Calculated properties

crystal & space group & theory & result \\
\hline
Ni2SSe & P-6m2 & PET-MAD-S 1.6 (machine-learned potential) & volume of the unit cell 56.73 Å³; number of formula units Z 1 \\
Sb1 Se5 & P2/m, No. 10 & PET-OMAD-S (machine-learned potential) & unit-cell volume (6 atoms) 142.6 Å³; volume per atom 23.77 Å³ \\
TiMoAl6 & C2/m & PET-OMAD-S (machine-learned potential) & volume of the unit cell 241.5 Å³; number of formula units Z 2 \\
K1 Li1 S2 Sn1 & C2/m, No. 12 & hybrid DFT (HSE06) & volume of the conventional unit cell 548.4 Å³; number of formula units Z 4 \\
Co1 Fe1 & Cmmm, No. 65 & MEAM (force field) & cell volume (Z = 2) 45.66 Å³ \\
Ca2LaCP & P4mm & DFT-PBEsol & cell volume (Z = 1) 123.0 Å³ \\
Ni2 W1 & Immm, No. 71 & GAM & volume of the conventional unit cell (6 atoms) 74.06 Å³; volume per atom 12.34 Å³ \\
Al2 Ga1 In1 N4 & Cm, No. 8 & DFT-PBE & unit cell volume (16 atoms) 194.2 Å³ \\